{"compound": "Bi3O4Cl", "space_group": "P4/mmm", "method": "r²SCAN+rVV10", "total magnetic moment per formula unit [μB]": 0.00}
{"compound": "LuMgFeO4", "space_group": "R3m", "method": "r²SCAN+U", "total magnetic moment per formula unit [μB]": 0.00}
{"compound": "Mn2(SeO3)3(SeO4)", "space_group": "P-3", "method": "r²SCAN+U+rVV10", "total magnetic moment per formula unit [μB]": 0.00}
{"compound": "ScTiAu2", "space_group": "Pmma", "method": "DFT-LDA", "total magnetic moment per formula unit [μB]": 0.00}
{"compound": "Co7P5Sb2", "space_group": "Cmc2_1", "method": "GGA-PBE", "total magnetic moment per formula unit [μB]": 0.00}
{"compound": "La2PaO3Te2", "space_group": "P4/nmm", "method": "r²SCAN", "remark": "the magnetic order is undecided", "total magnetic moment per formula unit [μB]": 1.00}
{"compound": "K3P7S19", "space_group": "P1", "method": "r²SCAN+rVV10", "total magnetic moment per formula unit [μB]": 0.00}
{"compound": "Co6BSnPb", "space_group": "F-43m", "method": "rSCAN", "remark": "another spin order may be lower", "total magnetic moment per formula unit [μB]": 9.01}
{"compound": "KLi2VCl6", "space_group": "R-3", "method": "r²SCAN+U+rVV10", "total magnetic moment per formula unit [μB]": 2.0}
{"compound": "SrFe2PbO6", "space_group": "P4/mmm", "method": "GGA-PBE", "remark": "another spin order may be lower", "total magnetic moment per formula unit [μB]": 6.84}
{"compound": "Y2Co2AlAs", "space_group": "P4mm", "method": "GGA-PBEsol", "total magnetic moment per formula unit [μB]": 0.48}
{"compound": "YMnInO5", "space_group": "Pnma", "method": "r²SCAN+U", "total magnetic moment per formula unit [μB]": 0.00}
{"compound": "Cs2KMoF6", "space_group": "Fm-3m", "method": "BEEF-vdW", "total magnetic moment per formula unit [μB]": 3.0}
{"compound": "FeO", "space_group": "P42/mmc", "method": "DFT-LDA", "remark": "not the ground state", "total magnetic moment per formula unit [μB]": 2.35}
{"compound": "MnPdS2", "space_group": "R-3m", "method": "HSE", "remark": "other calculations of this phase find no net moment", "total magnetic moment per formula unit [μB]": 3.0}
{"compound": "Sc2CoSi2", "space_group": "C2/m", "method": "r²SCAN", "remark": "the magnetic order is undecided", "total magnetic moment per formula unit [μB]": 0.12}